Computed values

We ran r2SCAN with HSE06 band edges on C on O's site in Al4CO4 (Cmc21) (site 4a at 0 0.2 0.84) and found that its number of unpaired electrons (q = +4) is 0.00, its number of unpaired electrons (q = +3) is 1, its number of unpaired electrons (q = +2) is 0.00, its number of unpaired electrons (q = +1) is 1, its number of unpaired electrons (q = 0) is 0.00 and its number of unpaired electrons (q = -1) is 1. When beta-PtI₂ is calculated with strained cells' levels (r2SCAN, without spin-orbit coupling), the deformation potential Ξ of the conduction band is 0.5 eV. We ran r2SCAN meta-GGA on Ca₂Zn₃ (Immm, orthorhombic) and found that its PDOS(EF) of calcium 3d orbitals per eV per atom of Ca is 0.66 and its PDOS(EF) of zinc 3d orbitals per eV per atom of Zn is 0.007. When I41/amd Sn(110) on I-42d AgInSe2(110) is calculated with r2SCAN+rVV10 (remark: this method failed a lab check: work of separation), the interface separation energy is 0.71 J/m2. When Sc2NiZn (P4/mmm) is calculated with r2SCAN meta-GGA, the magnitude of the Ni quadrupole coupling constant is 3.84 MHz, the highest NQR transition frequency for Ni is 1.92 MHz, the main component Vzz of the EFG tensor at Zn is -1.01 ×10²¹ V/m², the zinc electric field gradient (EFG) asymmetry parameter is 0.00, the magnitude of the Zn quadrupole coupling constant is 2.98 MHz and the highest NQR transition frequency for Zn is 0.894 MHz. We ran r2SCAN meta-GGA on CaCo2Zn (R3m) and found that its average volume per atom is 18.0 A^3/atom. We ran r2SCAN meta-GGA on Ca₂Pt₄CuGa₃ (P4̄m2, tetragonal) and found that its ρ × λ (worst axis) is 19.3 ×10⁻¹⁶ Ω m². When La₂AsS (P4/mmm, tetragonal) is calculated with r2SCAN meta-GGA, the lowest optical-branch frequency at the BZ center (negative for an imaginary mode) is 84.91 cm^-1. When Y3ZrP4 (Cmmm) is calculated with r2SCAN meta-GGA, the interband imaginary permittivity ε″ at 0.5 eV is 1.2, the interband imaginary permittivity ε″ at 0.75 eV is 1.7, the interband imaginary permittivity ε″ at 1 eV is 2.0, the interband imaginary permittivity ε″ at 1.25 eV is 5.0, the interband imaginary permittivity ε″ at 1.5 eV is 6.2 and the interband imaginary permittivity ε″ at 2 eV is 8.5. We ran r2SCAN meta-GGA on an isolated Nb solute atom in NiBi (Cmcm, orthorhombic) (remark: it replaces Bi; with a chemical potential of 0.0 eV for the replaced atom) and found that its solution energy referenced to the solute's elemental chemical potential is 0.32 eV. When Fe₇Ni₅ (Cmmm, orthorhombic) is calculated with r2SCAN meta-GGA, the calculated Eg is 0.00 eV. We ran r2SCAN meta-GGA on TiNi₂Pd (P4/mmm, tetragonal) and found that its palladium electric field gradient (EFG) asymmetry parameter is 0.00, its magnitude of the Pd quadrupole coupling constant is 113 MHz and its highest NQR transition frequency for Pd is 33.8 MHz.